Calculated properties

formula	space group	functional	electron-phonon coupling constant λ	electrons' mean free path at 300 K [nm]
rock salt TiN	Fm3̄m, #225	r2SCAN	0.761	3.698